Compound & Space group & System & Method & Longest distance from Au to its first shell of neighbours [Å] & Change in volume [%] \\
\hline
monoclinic AuNO$_2$F$_6$ & P2/m, #10 & at 0.5 GPa & r2SCAN+D3(BJ) & 1.908 & -2.441 \\